DFT-r2SCAN run on La2NiIr intermetallic (P21/m) finished: elastic constant (C44) = 18.6 GPa, elastic constant (C55) = 21.4 GPa, elastic constant (C66) = 31.6 GPa, elastic constant (C15) = -2.2 GPa, elastic constant (C25) = -0.1 GPa, elastic constant (C35) = -4.9 GPa
r2SCAN + spin-orbit coupling run on CrFe8 (I4/mmm) finished: magnetic anisotropy constant = 0.49 MJ/m³, magnetic anisotropy energy = 0.036 meV per magnetic atom, magnetic anisotropy field = 0.63 T, magnetic hardness parameter = 0.40, bound on the energy product = 658 kJ/m³, spin magnetisation = 1.95 T
r2SCAN+rVV10 run on amorphous AsTeSe (atomic ratio As:Te:Se = 5:58:37) (remark: a learned potential made the glass; this method failed its lab check; its conductivities tend to be low) finished: Allen-Feldman thermal conductivity (100 K) = 0.134 W/(m K), Allen-Feldman thermal conductivity (150 K) = 0.138 W/(m K), Allen-Feldman thermal conductivity (200 K) = 0.140 W/(m K), Allen-Feldman thermal conductivity (250 K) = 0.141 W/(m K), Allen-Feldman thermal conductivity (400 K) = 0.142 W/(m K), Allen-Feldman thermal conductivity (500 K) = 0.142 W/(m K)
DFT-r2SCAN run on Ba2AuIn (P21/m) finished: states at the Fermi level = 0.34 per eV per atom
DFT-HSE06 run on Ta3Pd2 intermetallic (I4/mmm) finished: lowest optical phonon at the zone centre (negative if imaginary) = 102.1 cm⁻¹
DFT-r2SCAN run on Sr5Ag2In intermetallic (I4/mcm) finished: resistivity times mean free path along worst axis = 39.3 ×10⁻¹⁶ Ω m², spin polarisation of current = 12 %
r2SCAN+U run on iron aluminum oxide (FeAlO3) (R-3) finished: energy above hull = 38 meV/atom, density = 4.63 g/cm³
PET-MAD-S 1.6+D3(BJ) (machine-learned potential) run on ordered Sr2AuAs0.5P0.5 (P2/m) (remark: without LO-TO splitting) finished: top optical phonon = 238 cm⁻¹
vdW-DF3-opt2 run on La2AlCd intermetallic (Cmmm) finished: volume = 28.2 Å³ per atom
DFT-r2SCAN run on chromium iron nickel boride (CrFeNi2B4) (Pmm2), (111) surface plane finished: surface energy = 2.18 J/m²
DFT-r2SCAN run on Ta3Nb3Sb2 (Pmm2) finished: wavelength (dip in reflectance) = 610 nm, reflectance (dip in reflectance) = 54 %
DFT-PBEsol run on barium iridium oxide (Ba2IrO4) (I4/mmm), +2.4% shear strain between [100] and [001] finished: lowest optical phonon at the zone centre (negative if imaginary) = 94.65 cm⁻¹
r2SCAN+rVV10 with HSE06 band edges run on MnTiO3(0001)/BaMg2Bi2(0001) finished: valence offset (film less substrate) = -3.03 eV, conduction offset (film less substrate) = -0.25 eV
DFT-r2SCAN run on ZnInSiN3 (Cc) finished: volume = 11.8 Å³ per atom
r2SCAN and r2SCAN+rVV10 run on barium trisulfide (P21212) finished: static permittivity = 11.5
r2SCAN+rVV10 with HSE06 band edges run on Na2O(111)/RbLaSe2(0001) finished: valence offset (film less substrate) = -0.29 eV, conduction offset (film less substrate) = 0.43 eV